Calculated properties

crystal, space group, functional, film's extinction coefficient k at 193 nm, film's refractive index n at 193 nm
alpha-titanium, -, "r2SCAN, with independent particles", 1.27, 1.09
SbTe2Se6, No. 12, "r2SCAN+rVV10, with independent particles", 1.97, 0.69
Ge2As2Te5, No. 164, "r2SCAN+D4 with the gap of HSE06, with independent particles", 1.24, 1.16
Ca2MgZn4ON4, No. 11, "r2SCAN with the gap of HSE06, with independent particles", 1.24, 2.36
As (arsenic), No. 194, "r2SCAN+D4 with the gap of HSE06, with independent particles", 2.27, 2.09